Calculated properties

Cu₃SbTe₄ [I-42m] was studied in r2SCAN+rVV10, where its free-carrier plasma frequency equals 2.09 eV, its √⟨v_F²⟩ equals 4.31 ×10⁵ m/s, its ρλ equals 51.1 ×10⁻¹⁶ Ω m², its min. plasma freq. equals 1.81 eV, its maximum plasma frequency equals 2.22 eV and its resistivity × MFP along the best axis equals 45.7 ×10⁻¹⁶ Ω m².
AlPSe₃S [P1] was studied in r2SCAN+rVV10, where its band gap pressure coefficient equals -122 meV/GPa, its calculated change in band gap per unit volumetric strain equals 3.11 eV, its calculated rate of change of the minimum vertical gap with the natural logarithm of volume equals 0.30 eV and its bulk modulus −V(∂P/∂V) equals 25.5 GPa.
Within r2SCAN+rVV10, Ba₂InGaN [P2₁/m] is found to have a volume-specific absorption cross-section σ_abs/V of a small sphere in H₂O (400–700 nm) of 22 μm²/μm³ and a volume-specific absorption cross-section σ_abs/V of a small sphere in H₂O (700–1350 nm) of 7.8 μm²/μm³.
Within DFT-HSE06, NpBrClF [R3m] is found to have a calculated direct gap E_g^dir of 3.54 eV.
W2GaC [P63/mmc] was studied in DFT-PBEsol (remark: without LO-TO splitting), where its top zone-centre optical mode equals 645 cm^-1.
MoCrIr₆ [P4/mmm] was studied in DFT-r2SCAN, where its closest Cr–Ir contact distance equals 2.71 Å, its shortest Ir–Ir bond length equals 2.71 Å and its closest Mo–Ir contact distance equals 2.71 Å.
Nb₂CP₂ [C2/m] was studied in r2SCAN+D3(BJ), where its lowest optical phonon frequency at Γ (imaginary shown as negative) equals 132.7 cm^-1.
Within DFT-r2SCAN, LaYMgZn [F-43m] is found to have an average La Bader charge of 0.83 e, an average Y Bader charge of 1.21 e, an average Mg Bader charge of -0.46 e and an average Zn Bader charge of -1.58 e.
BaYbI₄ [P2/m] was studied in r2SCAN+rVV10 shifted to the HSE06 gap, where its RI (589 nm, ⊥ bc plane) equals 1.86, its index of refraction for b-polarized light (589 nm) equals 1.93 and its refractive index for 589 nm light polarised parallel to the c-axis equals 1.95.
Within DFT-r2SCAN, ScRuN [P3] is found to have an E_form of -1.3 eV per atom.
Within r2SCAN+rVV10, C₁₀H₁₀CuN₂O₆P₂ [P-1] is found to have an effective density of states for holes at T = 300 K of 4.3e+20 cm^-3, a spacing between the uppermost valence band and the next one of like spin of 0.01 eV and a depth of the opposite-spin valence-band top below the VBM of 0.16 eV.
Conduction electrons in ordered Ge₀.₂₅Si₀.₇₅ [P-4m2] was studied in HSE06 with spin–orbit coupling, where its max. power factor/τ (T = 300 K) equals 8.7 ×10¹⁰ W/(m K² s), its max. power factor/τ (T = 600 K) equals 35 ×10¹⁰ W/(m K² s) and its max. power factor/τ (T = 900 K) equals 75 ×10¹⁰ W/(m K² s).